Simulation summary

Calculations on N vacancy in Ga3AlN4 (P-43m) with r2SCAN with HSE06 band edges yield a FWHM at 300 K of the luminescence from electron capture by a centre of charge +2 of 0.55 eV.

With r2SCAN with HSE06 band edges, we obtain for Ge on Lu's site in Lu2Ge2O7 (P-1) (site 2i at 0.23 0.45 0.24) a luminescence band width at 300 K for capture of a hole by the defect with charge -1 of 0.68 eV.

With r2SCAN with HSE06 band edges, we obtain for O vacancy in PdSeO4 (C2/c) (site 8f at 0.18 0.08 0.78) (remark: further charges may be stable) a luminescence band width at 300 K for capture of a hole by the defect with charge -1 of 0.44 eV.

Calculations on Mg on Pr's site in Rb3Pr3P4S16 (P-1) (site 2i at 0.25 0.47 1.0) with r2SCAN+rVV10 with HSE06 band edges (remark: further charges may be stable) yield a FWHM at 300 K of the luminescence from electron capture by a centre of charge 0 of 0.49 eV.

With r2SCAN with HSE06 band edges, we obtain for Sn on Bi's site in Bi2Si3O9 (P63/m) a FWHM at 300 K of the luminescence from electron capture by a centre of charge 0 of 0.70 eV.

With HSE06 hybrid DFT, we obtain for Pm on Mg's site in MgNb2O6 (Pbcn) (remark: further charges may be stable) a luminescence band width at 300 K for capture of a hole by the defect with charge 0 of 0.69 eV.

With r2SCAN with HSE06 band edges, we obtain for H in an interstitial position in akimotoite (MgSiO₃) (R3̄, no. 148) a luminescence band width at 300 K for capture of a hole by the defect with charge -1 of 1.20 eV.

Calculations on Mg-site Ni in chalcopyrite MgSiAs₂ with r2SCAN with HSE06 band edges yield a luminescence band width at 300 K for capture of a hole by the defect with charge -1 of 0.24 eV.